Calculated properties

| Crystal | Symmetry | Functional | Remark | Net magnetic moment [μB/formula unit] |
|---|---|---|---|---|
| orthorhombic Y3Fe4Ni2Ge3Si3 | Imm2 | DFT-r2SCAN | - | 0.00 |
| colquiriite-type LiCaFeF6 | - | DFT-HSE06 | - | 0.00 |
| monoclinic Nb18N19 | C2 | DFT-r2SCAN | the magnetic order is undecided | 0.81 |
| gamma′-trinickel aluminide | - | DFT-r2SCAN | - | 0.90 |